DFT results

Electrons in BaCa2Sb2 (P-3m1) was studied in r2SCAN with spin–orbit coupling, where its S at carrier concentration 1e+18 cm⁻³ and T = 300 K equals -530 uV/K, its S at carrier concentration 1e+19 cm⁻³ and T = 300 K equals -334 uV/K, its S at carrier concentration 1e+20 cm⁻³ and T = 300 K equals -152 uV/K and its S at carrier concentration 1e+21 cm⁻³ and T = 300 K equals -41 uV/K.

Within HSE06 with spin–orbit coupling, holes in Y2ScIn3Se6 (C2/m) is found to have a S at carrier concentration 1e+18 cm⁻³ and T = 300 K of 312 uV/K, a S at carrier concentration 1e+19 cm⁻³ and T = 300 K of 135 uV/K and a S at carrier concentration 1e+20 cm⁻³ and T = 300 K of 37 uV/K.

Within r2SCAN with spin–orbit coupling, hole carriers in Be3O4Zn (I-42m) is found to have a S at carrier concentration 1e+18 cm⁻³ and T = 300 K of 676 uV/K, a S at carrier concentration 1e+19 cm⁻³ and T = 300 K of 478 uV/K, a S at carrier concentration 1e+20 cm⁻³ and T = 300 K of 284 uV/K and a S at carrier concentration 1e+21 cm⁻³ and T = 300 K of 124 uV/K.

Holes in LiSrN (P42/mmc) was studied in r2SCAN with spin–orbit coupling (remark: The undoped crystal's own electrons and holes change the coefficient by 10 μV/K or more up to 10¹⁸ per cm³ at 600 K and up to 10¹⁹ at 900 K, and the second set's often at heavier doping and lower temperature too. Those values, of which some even have their sign reversed, hang on the gap, and on giving electrons and holes the same relaxation time. r2SCAN usually makes a gap too narrow. HSE06 gives these bands a gap of 1.14 eV), where its S at carrier concentration 1e+18 cm⁻³ and T = 300 K equals 572 uV/K, its S at carrier concentration 1e+19 cm⁻³ and T = 300 K equals 374 uV/K, its S at carrier concentration 1e+20 cm⁻³ and T = 300 K equals 187 uV/K and its S at carrier concentration 1e+21 cm⁻³ and T = 300 K equals 56 uV/K.

Hole carriers in Ca3Li4N6Si2 (C2/m) was studied in HSE06 with spin–orbit coupling, where its S at carrier concentration 1e+18 cm⁻³ and T = 300 K equals 580 uV/K, its S at carrier concentration 1e+19 cm⁻³ and T = 300 K equals 383 uV/K, its S at carrier concentration 1e+20 cm⁻³ and T = 300 K equals 196 uV/K and its S at carrier concentration 1e+21 cm⁻³ and T = 300 K equals 53 uV/K.

Holes in BiInS2 (R-3m) was studied in r2SCAN with spin–orbit coupling (remark: The undoped crystal's own electrons and holes change the coefficient by 10 μV/K or more up to 10²¹ per cm³ at 300 K, up to 10²¹ at 600 K and up to 10²¹ at 900 K, and the second set's often at heavier doping and lower temperature too. Those values, of which some even have their sign reversed, hang on the overlap, and on giving electrons and holes the same relaxation time. r2SCAN can close a real gap. HSE06 gives these bands no gap), where its S at carrier concentration 1e+20 cm⁻³ and T = 300 K equals -2 uV/K and its S at carrier concentration 1e+21 cm⁻³ and T = 300 K equals -2 uV/K.

Holes in Ba2(NO3)(OH)3 (P-62m) was studied in HSE06 with spin–orbit coupling, where its S at carrier concentration 1e+18 cm⁻³ and T = 300 K equals 568 uV/K, its S at carrier concentration 1e+19 cm⁻³ and T = 300 K equals 372 uV/K, its S at carrier concentration 1e+20 cm⁻³ and T = 300 K equals 196 uV/K and its S at carrier concentration 1e+21 cm⁻³ and T = 300 K equals 105 uV/K.

Within HSE06 with spin–orbit coupling, n-type carriers in C14H16N14Zn (C2/m) is found to have a S at carrier concentration 1e+18 cm⁻³ and T = 300 K of -583 uV/K, a S at carrier concentration 1e+19 cm⁻³ and T = 300 K of -386 uV/K, a S at carrier concentration 1e+20 cm⁻³ and T = 300 K of -196 uV/K and a S at carrier concentration 1e+21 cm⁻³ and T = 300 K of -48 uV/K.

Within HSE06 with spin–orbit coupling, holes in BeSiAsP (Cc) is found to have a S at carrier concentration 1e+18 cm⁻³ and T = 300 K of 465 uV/K, a S at carrier concentration 1e+19 cm⁻³ and T = 300 K of 278 uV/K, a S at carrier concentration 1e+20 cm⁻³ and T = 300 K of 131 uV/K and a S at carrier concentration 1e+21 cm⁻³ and T = 300 K of 44 uV/K.

N-type carriers in RuSi2 (Cmce) was studied in HSE06 with spin–orbit coupling, where its S at carrier concentration 1e+18 cm⁻³ and T = 300 K equals -460 uV/K, its S at carrier concentration 1e+19 cm⁻³ and T = 300 K equals -271 uV/K, its S at carrier concentration 1e+20 cm⁻³ and T = 300 K equals -127 uV/K and its S at carrier concentration 1e+21 cm⁻³ and T = 300 K equals -74 uV/K.

Within HSE06 with spin–orbit coupling, hole carriers in Ga4Sb2SeSn (I-42m) is found to have a S at carrier concentration 1e+18 cm⁻³ and T = 300 K of 391 uV/K, a S at carrier concentration 1e+19 cm⁻³ and T = 300 K of 214 uV/K, a S at carrier concentration 1e+20 cm⁻³ and T = 300 K of 90 uV/K and a S at carrier concentration 1e+21 cm⁻³ and T = 300 K of 37 uV/K.

Hole carriers in AgNbO3 (Cmcm) was studied in HSE06 with spin–orbit coupling, where its S at carrier concentration 1e+18 cm⁻³ and T = 300 K equals 620 uV/K, its S at carrier concentration 1e+19 cm⁻³ and T = 300 K equals 426 uV/K, its S at carrier concentration 1e+20 cm⁻³ and T = 300 K equals 261 uV/K and its S at carrier concentration 1e+21 cm⁻³ and T = 300 K equals 160 uV/K.

Within HSE06 with spin–orbit coupling, n-type carriers in AlCa2InS5 (Cmc21) is found to have a S at carrier concentration 1e+18 cm⁻³ and T = 300 K of -570 uV/K, a S at carrier concentration 1e+19 cm⁻³ and T = 300 K of -372 uV/K, a S at carrier concentration 1e+20 cm⁻³ and T = 300 K of -181 uV/K and a S at carrier concentration 1e+21 cm⁻³ and T = 300 K of -39 uV/K.

Holes in BaZrO3 (I4/mcm) was studied in HSE06 with spin–orbit coupling, where its S at carrier concentration 1e+18 cm⁻³ and T = 300 K equals 740 uV/K, its S at carrier concentration 1e+19 cm⁻³ and T = 300 K equals 542 uV/K, its S at carrier concentration 1e+20 cm⁻³ and T = 300 K equals 345 uV/K and its S at carrier concentration 1e+21 cm⁻³ and T = 300 K equals 157 uV/K.

Within HSE06 with spin–orbit coupling, hole carriers in Ag2F7MgSc (Imm2) (remark: The holes are so heavy that they may hop rather than move in bands, which the calculation assumes) is found to have a S at carrier concentration 1e+18 cm⁻³ and T = 300 K of 786 uV/K, a S at carrier concentration 1e+19 cm⁻³ and T = 300 K of 587 uV/K, a S at carrier concentration 1e+20 cm⁻³ and T = 300 K of 389 uV/K and a S at carrier concentration 1e+21 cm⁻³ and T = 300 K of 191 uV/K.

N-type carriers in Er2O2S (P-3m1) was studied in HSE, where its S at carrier concentration 1e+18 cm⁻³ and T = 300 K equals -504 uV/K, its S at carrier concentration 1e+19 cm⁻³ and T = 300 K equals -309 uV/K, its S at carrier concentration 1e+20 cm⁻³ and T = 300 K equals -138 uV/K and its S at carrier concentration 1e+21 cm⁻³ and T = 300 K equals -39 uV/K.

N-type carriers in cubic perovskite CsF3Yb (Pm-3m) was studied in HSE06 with spin–orbit coupling, where its S at carrier concentration 1e+18 cm⁻³ and T = 300 K equals -386 uV/K, its S at carrier concentration 1e+19 cm⁻³ and T = 300 K equals -197 uV/K and its S at carrier concentration 1e+20 cm⁻³ and T = 300 K equals -60 uV/K.

Within r2SCAN with spin–orbit coupling, n-type carriers in AlB6BiO18Sr6 (R-3) (remark: The electrons are so heavy that they may hop rather than move in bands, which the calculation assumes) is found to have a S at carrier concentration 1e+18 cm⁻³ and T = 300 K of -718 uV/K, a S at carrier concentration 1e+19 cm⁻³ and T = 300 K of -520 uV/K, a S at carrier concentration 1e+20 cm⁻³ and T = 300 K of -320 uV/K and a S at carrier concentration 1e+21 cm⁻³ and T = 300 K of -111 uV/K.

Hole carriers in rock-salt CsH was studied in r2SCAN with spin–orbit coupling, where its S at carrier concentration 1e+18 cm⁻³ and T = 300 K equals 575 uV/K, its S at carrier concentration 1e+19 cm⁻³ and T = 300 K equals 378 uV/K, its S at carrier concentration 1e+20 cm⁻³ and T = 300 K equals 190 uV/K and its S at carrier concentration 1e+21 cm⁻³ and T = 300 K equals 60 uV/K.

Within HSE06 with spin–orbit coupling, electrons in Lu2WO6 (P2/c) (remark: The electrons are so heavy that they may hop rather than move in bands, which the calculation assumes) is found to have a S at carrier concentration 1e+18 cm⁻³ and T = 300 K of -701 uV/K, a S at carrier concentration 1e+19 cm⁻³ and T = 300 K of -503 uV/K, a S at carrier concentration 1e+20 cm⁻³ and T = 300 K of -306 uV/K and a S at carrier concentration 1e+21 cm⁻³ and T = 300 K of -125 uV/K.

N-type carriers in AlPSeZn (R3m) was studied in HSE06 with spin–orbit coupling, where its S at carrier concentration 1e+18 cm⁻³ and T = 300 K equals -468 uV/K, its S at carrier concentration 1e+19 cm⁻³ and T = 300 K equals -273 uV/K, its S at carrier concentration 1e+20 cm⁻³ and T = 300 K equals -107 uV/K and its S at carrier concentration 1e+21 cm⁻³ and T = 300 K equals -34 uV/K.

Electrons in Na3ScF6 (P21/c) was studied in r2SCAN with spin–orbit coupling (remark: The electrons are so heavy that they may hop rather than move in bands, which the calculation assumes), where its S at carrier concentration 1e+18 cm⁻³ and T = 300 K equals -889 uV/K, its S at carrier concentration 1e+19 cm⁻³ and T = 300 K equals -691 uV/K, its S at carrier concentration 1e+20 cm⁻³ and T = 300 K equals -493 uV/K and its S at carrier concentration 1e+21 cm⁻³ and T = 300 K equals -296 uV/K.

N-type carriers in Ga2O4Sr (P21/c) was studied in r2SCAN with spin–orbit coupling, where its S at carrier concentration 1e+18 cm⁻³ and T = 300 K equals -366 uV/K, its S at carrier concentration 1e+19 cm⁻³ and T = 300 K equals -179 uV/K and its S at carrier concentration 1e+20 cm⁻³ and T = 300 K equals -52 uV/K.

N-type carriers in CeHf7O16 (P-1) was studied in HSE (remark: The electrons are so heavy that they may hop rather than move in bands, which the calculation assumes), where its S at carrier concentration 1e+18 cm⁻³ and T = 300 K equals -754 uV/K, its S at carrier concentration 1e+19 cm⁻³ and T = 300 K equals -556 uV/K, its S at carrier concentration 1e+20 cm⁻³ and T = 300 K equals -357 uV/K and its S at carrier concentration 1e+21 cm⁻³ and T = 300 K equals -155 uV/K.

N-type carriers in La3O6Sn (Cmc21) was studied in HSE06 with spin–orbit coupling, where its S at carrier concentration 1e+18 cm⁻³ and T = 300 K equals 0 uV/K, its S at carrier concentration 1e+19 cm⁻³ and T = 300 K equals -3 uV/K, its S at carrier concentration 1e+20 cm⁻³ and T = 300 K equals -23 uV/K and its S at carrier concentration 1e+21 cm⁻³ and T = 300 K equals 3 uV/K.

Holes in CaZn2F6 (P-31m) was studied in r2SCAN with spin–orbit coupling (remark: The holes are so heavy that they may hop rather than move in bands, which the calculation assumes), where its S at carrier concentration 1e+18 cm⁻³ and T = 300 K equals 779 uV/K, its S at carrier concentration 1e+19 cm⁻³ and T = 300 K equals 581 uV/K, its S at carrier concentration 1e+20 cm⁻³ and T = 300 K equals 383 uV/K and its S at carrier concentration 1e+21 cm⁻³ and T = 300 K equals 192 uV/K.

Electrons in rhombohedral AgBiSe2 (R-3m) was studied in HSE06 with spin–orbit coupling, where its S at carrier concentration 1e+18 cm⁻³ and T = 300 K equals -350 uV/K, its S at carrier concentration 1e+19 cm⁻³ and T = 300 K equals -174 uV/K, its S at carrier concentration 1e+20 cm⁻³ and T = 300 K equals -71 uV/K and its S at carrier concentration 1e+21 cm⁻³ and T = 300 K equals -28 uV/K.

Within HSE06 with spin–orbit coupling, hole carriers in CaO3Zr (R3c) is found to have a S at carrier concentration 1e+18 cm⁻³ and T = 300 K of 797 uV/K, a S at carrier concentration 1e+19 cm⁻³ and T = 300 K of 598 uV/K, a S at carrier concentration 1e+20 cm⁻³ and T = 300 K of 401 uV/K and a S at carrier concentration 1e+21 cm⁻³ and T = 300 K of 210 uV/K.

Within r2SCAN with spin–orbit coupling, holes in YP5 (P21/m) (remark: The undoped crystal's own electrons and holes change the coefficient by 10 μV/K or more up to 10¹⁹ per cm³ at 600 K and up to 10²⁰ at 900 K, and the second set's often at heavier doping and lower temperature too. Those values, of which some even have their sign reversed, hang on the gap, and on giving electrons and holes the same relaxation time. r2SCAN usually makes a gap too narrow. HSE06 gives these bands a gap of 0.70 eV) is found to have a S at carrier concentration 1e+18 cm⁻³ and T = 300 K of 457 uV/K, a S at carrier concentration 1e+19 cm⁻³ and T = 300 K of 265 uV/K, a S at carrier concentration 1e+20 cm⁻³ and T = 300 K of 106 uV/K and a S at carrier concentration 1e+21 cm⁻³ and T = 300 K of 53 uV/K.

N-type carriers in ordered AgIn0.5Al0.5Te2 (I-4) was studied in r2SCAN with spin–orbit coupling, where its S at carrier concentration 1e+18 cm⁻³ and T = 300 K equals -219 uV/K, its S at carrier concentration 1e+19 cm⁻³ and T = 300 K equals -76 uV/K and its S at carrier concentration 1e+20 cm⁻³ and T = 300 K equals -53 uV/K.

Within HSE06 with spin–orbit coupling, n-type carriers in Ag2S (P212121) is found to have a S at carrier concentration 1e+18 cm⁻³ and T = 300 K of -199 uV/K, a S at carrier concentration 1e+19 cm⁻³ and T = 300 K of -125 uV/K and a S at carrier concentration 1e+20 cm⁻³ and T = 300 K of -26 uV/K.

Within r2SCAN with spin–orbit coupling, n-type carriers in zircon-type AsO4Tb is found to have a S at carrier concentration 1e+18 cm⁻³ and T = 300 K of -394 uV/K, a S at carrier concentration 1e+19 cm⁻³ and T = 300 K of -204 uV/K and a S at carrier concentration 1e+20 cm⁻³ and T = 300 K of -65 uV/K.